Computed values

Crystal; Space group; Method; Volume of the conventional unit cell (20 atoms) [Å³]; Volume per atom [Å³]
LaO3Cl; Pcca; r2SCAN+rVV10; 310.0; 15.50